Computed values

Task: estimate the r2SCAN result for SrAu2Sn2 in I4/mmm.
Answer: occupation n_5d per Au atom 9.7, centroid of the occupied Au 5d PDOS (E_F = 0) -4.89 eV, occupation n_5s per Sn atom 1.6, centroid of the occupied Sn 5s PDOS (E_F = 0) -7.61 eV, occupation n_5p per Sn atom 3.2 and centroid of the occupied Sn 5p PDOS (E_F = 0) -3.09 eV

Q: What does WC give for Hg1 Pb2 Sn1 Te4 in P2/m, no. 10?
A: The formation energy per atom is -0.29 eV/atom.

Task: estimate the vdW-DF-cx result for Ni2 Se3 in Cmcm, no. 63 (on the lattice of Pd2Se3) (remark: doubtful: the gap is so narrow that the bands may be crossed or inverted).
Answer: calculated lowest direct bandgap 0.290 eV

Q: What does r2SCAN with spin–orbit coupling give for Co1 Ir3 in Pm-3m, no. 221?
A: The magnetocrystalline anisotropy energy per unit volume is 6.17 MJ/m³ and the magnetocrystalline energy is 2.1 meV per magnetic atom.

Q: What does r2SCAN give for Sr2RhSe3F in P21/m?
A: The formation energy per atom is -1.95 eV/atom.

Task: estimate the r2SCAN result for Mg2 O6 Sn1 Ti1 in R3, no. 146.
Answer: ε_s 17.0

Q: What does r2SCAN give for clinopyroxene CaZnGe2O6 in C2/c?
A: The percent expansion of the a axis for 1% volume expansion is 0.28, the percent change in lattice parameter b per 1% change in volume is 0.49 and the percent c-axis strain at 1% volumetric strain is 0.32.

Q: What does r2SCAN give for H5 Li7 N4 in Pna21, no. 33?
A: The energy above the convex hull is 6 meV/atom, the cohesion energy is 3.19 eV/atom and the ρ_calc is 1.42 g/cm³.

Q: What does HSE06 give for Ca1 O4 Rh2 in Pnma, no. 62?
A: The calculated smallest valence-to-conduction band separation at the same k-point is 2.77 eV and the calculated electronic band gap E_g with SOC included is 2.76 eV.

Task: estimate the PBEsol result for the point defect Te_Se (site 1 of 2) in La6 P2 Se3 Sn1 in P-1, no. 2 (1 in 9).
Answer: N(E) within ~0.4 eV of E_F 0.389 states/eV per atom

Task: estimate the r2SCAN result for Ca2 K3 O6 Pu1 in C2/m, no. 12.
Answer: volume per atom 16.0 Å³ per atom

Task: estimate the r2SCAN result for potassium tetrabromopalladate(II) in I4/mmm, no. 139.
Answer: ω_max(Γ) of the simulation cell 245.2 cm-1

Task: estimate the r2SCAN result for calcium thioaluminate in Cccm, no. 66.
Answer: elastic constant C11 146 GPa, elastic constant C12 21.5 GPa, elastic constant C13 22.4 GPa, elastic constant C22 68.9 GPa, elastic constant C23 21.1 GPa and elastic constant C33 74.3 GPa

Q: What does r2SCAN give for C1 Co3 Ge1 Sc1 in P6/mmm, no. 191?
A: The ε″ (interband, 3 eV) is 13 and the ε″ (interband, 5 eV) is 11.

Q: What does PBEsol give for Fe2 La3 O7 in I4/mmm, no. 139?
A: The N(E) within ~0.4 eV of E_F is 0.449 states/eV per atom, the spin polarization P close to the Fermi level is -59.06 % and the maximum local spin moment is 2.237 Bohr magnetons.

Q: What does r2SCAN with spin–orbit coupling give for holes in Se5 Sr6 Te1 in C2/m, no. 12?
A: The thermoelectric power at 900 K and a carrier density of 1e+18 cm⁻³ is 654 uV/K, the thermoelectric power at 900 K and a carrier density of 1e+19 cm⁻³ is 456 uV/K, the thermoelectric power at 900 K and a carrier density of 1e+20 cm⁻³ is 262 uV/K and the thermoelectric power at 900 K and a carrier density of 1e+21 cm⁻³ is 96 uV/K.